Simulation summary

PET-OMat-S (machine-learned potential) predicts that cubic CN3Zr4 (Pm-3m) has a unit cell volume (Z = 1) of 98.85 Å³.